First-principles data

LaPt2CuGa (I-4m2) | r2SCAN | EFG V_zz (La): 10.1 ×10²¹ V/m² | EFG asymmetry parameter η at the La site: 0.00 | magnitude of C_Q(La): 50.1 MHz | frequency of the uppermost La NQR line: 10.7 MHz | EFG V_zz (Cu): 0.33 ×10²¹ V/m² | EFG asymmetry parameter η at the Cu site: 0.00